Calculated properties

We ran HSE06, on r2SCAN+rVV10's cells on CsRbKTe3 (space group Amm2) and found that its pressure coefficient of the HSE06 band gap is -145.6 meV per GPa.

When Cs2NaAlSb2 (space group Ibam) is calculated with HSE06, on r2SCAN's cells, the pressure coefficient of the HSE06 band gap is 36.8 meV per GPa.